Computed values

Crystal	Space group	Functional	Result
HgP2	C2/m	HISS	unit-cell volume 133.9 Å³; number of formula units Z 2
TaAlO$_{4}$	C2/m	r²SCAN+rVV10	unit cell volume (24 atoms) 280.3 Å³